Simulation summary

At the r2SCAN+U level, Ba2BiCoO5 (space group P1) shows a volume of 16.7 A^3/atom.